First-principles data

Ga3Al2O6(AsO4) (Pmn21); r2SCAN+rVV10, averaged at 300 K; mean hole effective mass mh*: 7.47 mₑ